First-principles data

When Pd$_2$HfCd (Fm$\bar{3}$m) is calculated with r2SCAN-L, the cell volume is 280.8 Å³ and the number of formula units Z is 4. When Tm6Ta5C11 (P2/m) is calculated with r2SCAN, the cell volume is 573.3 Å³ and the number of atoms in the cell is 44. When CuPd$_2$Sr$_2$Ge$_3$ (Pm) is calculated with HSE06, the cell volume (8 atoms) is 170.0 Å³. We ran r2SCAN on CuY$_2$CsTe$_4$ (Cmcm) and found that its cell volume is 1070 Å³ and its number of formula units Z is 4. We ran rev-vdW-DF2 on Tl$_4$SI$_2$ (C2/m) and found that its cell volume is 502.6 Å³, its number of atoms in the cell is 14 and its volume per atom is 35.90 Å³. When 1T-ferrous iodide is calculated with revPBE (remark: it relaxed far from the starting structure), the cell volume is 137.1 Å³ and the number of atoms in the cell is 3. When Ni$_2$Ti$_6$N (C2/m) is calculated with PBEsol, the cell volume (Z = 2) is 246.4 Å³ and the volume per atom is 13.69 Å³. When Ga$_3$InAg$_2$ (R$\bar{3}$m) is calculated with r2SCAN, the cell volume (hexagonal axes) is 682.6 Å³, the number of formula units Z is 6 and the volume per atom is 18.96 Å³. We ran vdW-DF3-opt1 on Zr2Nb4C3 (P-3m1) and found that its cell volume is 132.4 Å³ and its number of atoms in the cell is 9. When antiperovskite TlNd$_3$C is calculated with r2SCAN, the cell volume is 134.7 Å³ and the number of formula units Z is 1. We ran PBEsol on Mg2Y2Cu2As3P (Cm) and found that its cell volume is 391.8 Å³ and its number of formula units Z is 2. When Al$_3$IrCo$_2$ (P$\bar{3}$m1) is calculated with PBEsol, the cell volume (6 atoms) is 72.44 Å³.